tungsten osmium sulfide W3OsS4 (space group P-1, No. 2) | r²SCAN | unit-cell volume (16 atoms): 257.8 Å³ | volume per atom: 16.11 Å³
Ru2Ni3Ag3 (space group Pmm2) | PBEsol | unit-cell volume (8 atoms): 109.8 Å³ | volume per atom: 13.72 Å³